Computed values

crystal  symmetry  system  theory  result
orthorhombic Mn3Cs2S4  Ibam  -  r²SCAN+rVV10 and HSE06  frequency of the most intense IR-active phonon 286 cm-1; IR intensity of the most intense mode 548 km/mol; total intensity of the IR-active modes 1715 km/mol; highest polar LO phonon frequency 337 cm-1
tetragonal Pd12Fe3Cr  P4/mmm  -  r²SCAN  mean atoms-in-molecules (AIM) charge on Cr 1.00 e; mean atoms-in-molecules (AIM) charge on Fe 0.84 e; mean atoms-in-molecules (AIM) charge on Pd -0.29 e
Se2Br  C2/m  -  HSE06+D3(BJ)  calculated direct gap Eg,dir 1.566 eV
hexagonal TlCoCl3 (thallium cobalt trichloride)  P6_3/mmc  under biaxial strain of -2.4% in the (10-10) plane  r²SCAN  average volume per atom 23.9 A^3/atom